{"formula": "Ag3NbCl8", "sg": "C222", "xc": "r2SCAN+rVV10", "electron effective mass along [100] [m0]": 3.8, "electron m* (∥ b) [m0]": 3.9, "effective electron mass in the c direction [m0]": 4.7}
{"formula": "Ga4CaSrO8", "sg": "No. 44", "xc": "r²SCAN", "electron m* (∥ b) [m0]": 0.34, "effective electron mass in the c direction [m0]": 0.36, "electron effective mass along [100] [m0]": 0.43}
{"formula": "Sr3S2I2", "sg": "No. 12", "xc": "r2SCAN+rVV10", "electron m* (∥ b) [m0]": 0.36, "me* (16° from [100]) [m0]": 0.50, "conduction-band effective mass at 16° from the normal to the (001) plane [m0]": 2.2}
{"formula": "Li6Be3B4O12", "sg": "No. 2", "xc": "r²SCAN", "effective electron mass at 7° to the b* axis [m0]": 0.56, "me* (4° from [100]) [m0]": 0.86, "electron mass 15° off the c-axis [m0]": 1.0}
{"formula": "Ga2CuO4", "sg": "No. 91", "xc": "r²SCAN", "electron effective mass in the ab plane [m0]": 9.4}
{"formula": "CdCaSrAsP", "sg": "No. 36", "xc": "r2SCAN+rVV10", "electron effective mass along [100] [m0]": 0.18, "effective electron mass in the c direction [m0]": 0.81, "electron m* (∥ b) [m0]": 1.1}
{"formula": "Cs2Li2SnBr6", "sg": "C2/m", "xc": "r2SCAN+rVV10", "conduction-band effective mass at 2° from the normal to the (001) plane [m0]": 0.51, "electron m* (∥ b) [m0]": 0.60, "me* (2° from [100]) [m0]": 1.4}
{"formula": "ZrSe2S", "sg": "No. 11", "xc": "r2SCAN+rVV10", "me* (⊥ bc) [m0]": 0.19, "effective electron mass in the c direction [m0]": 1.0, "electron m* (∥ b) [m0]": 2.1}